PET-OMat-S (machine-learned potential) predicts that ScHf₂N₃ [P3̄m1] has a unit-cell volume of 69.64 Å³ and a number of formula units Z of 1.
SevenNet-0 (machine-learned potential) gives TiW₂NbO₈ [Cmmm] (remark: doubtful: it relaxed to a cell whose proportions differ from the given one's by over 8%) a unit cell volume of 289.8 Å³ and a number of formula units Z of 2.
DFT-r2SCAN predicts that tetradymite Bi₂Te₂S [R3̄m] has a cell volume V (hexagonal axes, Z = 3) of 499.7 Å³.
DFT-r2SCAN predicts that Fr₂RbBiH₃F₃ [Fmm2] has a cell volume V of 952.1 Å³ and a number of formula units Z of 4.